DFT results

| Compound | Space group | Theory | Calculated VBM–CBM gap [eV] |
|---|---|---|---|
| PaS<sub>3</sub> | P2<sub>1</sub>/m, #11 | HSE06 | 1.9 |
| Ni<sub>2</sub>SnSb | P-6m2, #187 | HSE06 | 0.0 |
| V3Cr3Ge2 | R32 | optB88-vdW | 0.0 |
| CSe<sub>2</sub> | Pa-3, #205 | MGGAC | 2.9 |